Task: estimate the DFT (r2SCAN) result for SrTb₂S₄ (Pnma).
Answer: volume of the conventional unit cell (28 atoms) 694.1 Å³

Task: estimate the DFT (r2SCAN) result for SrCa₂AuN (P4/mmm).
Answer: cell volume 119.7 Å³ and number of formula units Z 1